Ag2GeHgS2Se2 (space group C2) by r2SCAN+rVV10 and r2SCAN => maximum e31,f 0.73 C m⁻², (e31,f²/ε)_max 4.0 GPa